First-principles data

rev-vdW-DF2 run on HfZrMoS₆ (P3̄1m) finished: unit cell volume = 367.4 Å³, number of atoms in the cell = 18
MACE-MPA-0 (machine-learned potential) run on MgMn₄S₄Te (I4̄m2) finished: unit cell volume (Z = 2) = 489.5 Å³
SevenNet-0 (machine-learned potential) run on CoSbTe (P213) finished: unit cell volume = 247.0 Å³, number of atoms in the cell = 12, volume per atom = 20.58 Å³
r2SCAN run on Ba5Se4Te (Immm) finished: unit cell volume = 763.4 Å³, number of formula units Z = 2